At the HSE06 level, NaMgAs (F-43m) shows a calculated bandgap energy of 1.71 eV.
According to PBEsol, the (1 0 0) surface of Ti4VIr3 (I4/mmm) (4.3 Å thin film) has a calculated bandgap energy of 0.00 eV.